Simulation summary

formula	symmetry	system	method	remark	result
burpalite (Na₂CaZrSi₂O₇F₂)	-	substitutional N impurity at the O site (N_O), 4e site, x = 0.13, y = 0.65, z = 0.84, in the growth limit that most favours the defect	r²SCAN with HSE06 band edges	-	ΔE_f(q = +1) with the Fermi energy at the VBM 0.93 eV; ΔE_f(q = 0) with the Fermi energy at the VBM 2.27 eV; ΔE_f(q = -1) with the Fermi energy at the VBM 4.76 eV
rocksalt BaSe	-	substitutional N impurity at the Se site (N_Se), Δμ at the growth limit of lowest defect ΔH_f	r²SCAN+rVV10 with HSE06 band edges	-	ΔE_f(q = +2) with the Fermi energy at the VBM 0.51 eV; ΔE_f(q = 0) with the Fermi energy at the VBM 1.81 eV; ΔE_f(q = -1) with the Fermi energy at the VBM 3.55 eV
BaCa₂Si₃O₉	P1̄	substitutional Al impurity at the Si site (Al_Si), 2i site at (0.38, 0.4, 0.78), under the growth conditions most favorable for the defect	r²SCAN with HSE06 band edges	further charges may be stable	ΔE_f(q = +1) with the Fermi energy at the VBM 2.15 eV; ΔE_f(q = 0) with the Fermi energy at the VBM 1.51 eV; ΔE_f(q = -1) with the Fermi energy at the VBM 3.20 eV
Ba₂SrTeO₆	R3̄	substitutional N impurity at the O site (N_O), Δμ at the growth limit of lowest defect ΔH_f	r²SCAN with HSE06 band edges	further charges may be stable	ΔE_f(q = +1) with the Fermi energy at the VBM 2.20 eV; ΔE_f(q = 0) with the Fermi energy at the VBM 3.67 eV; ΔE_f(q = -1) with the Fermi energy at the VBM 6.12 eV
BaTiO₃	C222₁	vacancy on the Ba sublattice (V_Ba), Wyckoff position 8c at (0.01, 0.33, 0.1), growth conditions giving the defect its lowest formation energy	r²SCAN with HSE06 band edges	-	ΔE_f(q = +4) with the Fermi energy at the VBM 0.32 eV; ΔE_f(q = +3) with the Fermi energy at the VBM -0.21 eV; ΔE_f(q = +2) with the Fermi energy at the VBM 0.76 eV; ΔE_f(q = +1) with the Fermi energy at the VBM 2.42 eV; ΔE_f(q = 0) with the Fermi energy at the VBM 3.42 eV; ΔE_f(q = -2) with the Fermi energy at the VBM 5.02 eV
YOF	P2₁/c	substitutional C impurity at the O site (C_O), Δμ at the growth limit of lowest defect ΔH_f	r²SCAN with HSE06 band edges	further charges may be stable	ΔE_f(q = +4) with the Fermi energy at the VBM -6.54 eV; ΔE_f(q = +3) with the Fermi energy at the VBM -3.91 eV; ΔE_f(q = +2) with the Fermi energy at the VBM -1.83 eV; ΔE_f(q = +1) with the Fermi energy at the VBM 0.95 eV; ΔE_f(q = 0) with the Fermi energy at the VBM 4.01 eV; ΔE_f(q = -1) with the Fermi energy at the VBM 7.61 eV
HgCd₂S₃	Cmc2₁	S self-interstitial (Sᵢ), Δμ at the growth limit of lowest defect ΔH_f	r²SCAN+rVV10 with HSE06 band edges	-	ΔE_f(q = +2) with the Fermi energy at the VBM 0.37 eV; ΔE_f(q = +1) with the Fermi energy at the VBM 0.77 eV; ΔE_f(q = 0) with the Fermi energy at the VBM 1.33 eV; ΔE_f(q = -1) with the Fermi energy at the VBM 3.62 eV; ΔE_f(q = -2) with the Fermi energy at the VBM 5.52 eV
BiScTe₃	R3m	Te antisite on the Bi site (Te_Bi), Δμ at the growth limit of lowest defect ΔH_f	r²SCAN+rVV10 with HSE06 band edges	further charges may be stable	ΔE_f(q = +1) with the Fermi energy at the VBM 0.45 eV; ΔE_f(q = 0) with the Fermi energy at the VBM 0.83 eV; ΔE_f(q = -1) with the Fermi energy at the VBM 1.40 eV; ΔE_f(q = -2) with the Fermi energy at the VBM 2.05 eV; ΔE_f(q = -3) with the Fermi energy at the VBM 2.61 eV